Simulation summary

crystal  symmetry  method  V_MLIP (MLIP-relaxed geometry, not DFT-relaxed) [A^3/atom]  MLFF formation energy E_form of the MLFF-optimised structure without DFT re-optimisation [eV/atom]  machine-learned force field energy above the hull of competing phases (MLFF-optimised geometry, not optimised by DFT) [meV atom⁻¹]
Lu2PdSi3  Cmmm, #65  a learned potential, on a structure that the potential relaxed and DFT didn't  18.11  -0.716  137